DFT results

Q: What does r²SCAN with HSE06's shift give for a-Sn20.1Ga8.3In7.6O64 (remark: a learned potential made the glass)?
A: The calculated optical gap E_opt from Tauc extrapolation is 2.36 eV and the optical constant n at 633 nm is 2.034.

Q: What does r²SCAN with HSE06's shift give for a-Si–Y–O–N (32.3 at.% Si, 8.6 at.% Y, 22.5 at.% O and 36.7 at.% N) (remark: a learned potential made the glass)?
A: The calculated optical gap E_opt from Tauc extrapolation is 4.31 eV and the optical constant n at 633 nm is 1.948.

Task: estimate the r²SCAN with HSE06's shift result for a-Si21.4Sr6.3B5.5Al3.7O63 (remark: a learned potential made the glass).
Answer: calculated optical gap E_opt from Tauc extrapolation 6.824 eV and optical constant n at 633 nm 1.533

Task: estimate the r²SCAN with HSE06's shift result for a-Si25.1Ba12.4O62.5 (remark: a learned potential made the glass).
Answer: calculated optical gap E_opt from Tauc extrapolation 6.129 eV and optical constant n at 633 nm 1.633